{"formula": "rhombohedral SnIn2SrO6", "sg": "#148", "case": "(11-20) face, 11.1 Å thick layer", "xc": "HISS+SOC", "surface ionization energy [eV]": 7.99}
{"formula": "orthorhombic Rh5MoTi6", "sg": "#65", "xc": "DFT (r2SCAN)", "colour CIELAB (L*)": 80, "colour CIELAB (a*)": -1, "colour CIELAB (b*)": 1, "colour CIELAB (C*)": 1}
{"formula": "monoclinic Au3F8", "sg": "#14", "xc": "r2SCAN+rVV10", "electron mass within layers [m_e]": 5.2, "electron density of states mass [m_e]": 6.3, "effective density of conduction states at 300 K [per cm³]": 4e+20, "distance to the next conduction band of its spin [eV]": 0.00, "distance to the conduction bottom of the other spin [eV]": 0.68, "hole mass [m_e]": 21}
{"formula": "orthorhombic NiV2O6 (nickel(II) metavanadate)", "sg": "#65", "case": "fixed NiTa2O6 cell", "xc": "DFT (PBEsol)", "net moment [μB per atom]": 0.22}
{"formula": "NiFeS4", "sg": "P21/c", "xc": "DFT (r2SCAN)", "bulk over shear modulus": 1.15, "longitudinal sound speed [km/s]": 7.28, "transverse sound speed [km/s]": 4.62, "mean sound speed [km/s]": 5.09, "Debye temperature [K]": 625, "minimum lattice thermal conductivity [W/(m K)]": 1.6}
{"formula": "Y2Rh6C", "sg": "Fm-3m", "xc": "DFT (r2SCAN)", "energy of formation [eV per atom]": -0.61}
{"formula": "Fm-3m Ag(100) on P-4m2 InGaSb2(001) [zincblende (100)]", "xc": "r2SCAN+rVV10", "shortest distance across [Å]": 2.80, "interface dipole [eV]": 0.17}
{"formula": "monoclinic Al4GaInTe6", "sg": "#8", "xc": "DFT (LDA)", "hole mass (harmonic mean over directions) [m_e]": 0.467}
{"formula": "monoclinic Al3Ga2Mg", "sg": "#12", "xc": "DFT (r2SCAN)", "interband ε2 (0.5 eV)": 216, "interband ε2 (0.75 eV)": 109, "interband ε2 (1 eV)": 76, "interband ε2 (1.25 eV)": 64, "interband ε2 (1.5 eV)": 53, "interband ε2 (2 eV)": 25}
{"formula": "antiperovskite Ca3SnO", "sg": "Pm-3m", "case": "N on Sn's site, in the growth that favours it most", "xc": "r2SCAN with HSE06 band edges", "formation energy with Fermi level in mid gap [eV]": 3.17}
{"formula": "ZrTi2AuN", "sg": "P4/mmm", "xc": "DFT (r2SCAN)", "interband ε2 (0.5 eV)": 25, "interband ε2 (0.75 eV)": 25, "interband ε2 (1 eV)": 38, "interband ε2 (1.25 eV)": 27, "interband ε2 (1.5 eV)": 26, "interband ε2 (2 eV)": 21}
{"formula": "cubic AuNi4Y", "sg": "#216", "xc": "DFT (r2SCAN)", "plasma frequency [eV]": 3.14, "rms Fermi velocity [×10⁵ m/s]": 2.39, "resistivity times mean free path [×10⁻¹⁶ Ω m²]": 15.4, "spin polarisation of current [%]": -6}